DFT results

We ran r2SCAN on rhombohedral YHf6Pt7Ge7 [No. 146] and found that its volume of the unit cell (hexagonal axes, Z = 3) is 1238 Å³.